Calculated properties

GaTi5As2 [No. 140] by DFT (r2SCAN) → reflectance trough wavelength 410 nm, reflectivity at the bottom of the spectral dip 39 %